We ran PBEsol+DMFT on Co₅Ir [P6̄2m] and found that its linear specific heat coefficient γ is 69.18 mJ/(mol K²). We ran PBEsol+DMFT on CuCoRhIr [P3m1] and found that its linear specific heat coefficient γ is 43.92 mJ/(mol K²). When Co2Al2Ge [P-3m1] is calculated with PBEsol+DMFT, the linear specific heat coefficient γ is 9.010 mJ/(mol K²). Measurements on unstrained MnSi (P213) find a Sommerfeld coefficient of 38 mJ/(mol K²) (early sample of moderate quality, heat capacity). When B20 manganese monosilicide (MnSi) (+1% biaxial strain parallel to (110)) is calculated with PBEsol+DMFT, the linear specific heat coefficient γ is 11.694 mJ/(mol K²). We ran PBEsol+DMFT on Ca2Ti2As2OCl2 [I4/mmm] (+0.75% biaxial strain in the (001) plane) and found that its linear specific heat coefficient γ is 16.029 mJ/(mol K²). We ran PBEsol+DMFT on the FeTaSi (100) surface [Pnma] (6.1 Å thick film) (remark: doubtful: the result may owe much to the strain of another method's geometry) and found that its linear specific heat coefficient γ is 17.262 mJ/(mol K²). We ran PBEsol+DMFT on B2 HfNi [Pm3̄m] and found that its linear specific heat coefficient γ is 4.486 mJ/(mol K²). We ran PBEsol+DMFT on ErZrCo2 [Amm2] and found that its linear specific heat coefficient γ is 8.712 mJ/(mol K²). We ran PBEsol+DMFT on VTi₃CN₃ [Pmm2] and found that its linear specific heat coefficient γ is 12.624 mJ/(mol K²). When Zr2CoAs2 [P63/mmc] is calculated with PBEsol+DMFT, the linear specific heat coefficient γ is 20.410 mJ/(mol K²). We ran PBEsol+DMFT on the L12 Ir₃Ti (111) surface (6.6 Å thick film) and found that its linear specific heat coefficient γ is 12.940 mJ/(mol K²). We ran PBEsol+DMFT on MoTiGe₄ [F222] and found that its linear specific heat coefficient γ is 7.422 mJ/(mol K²).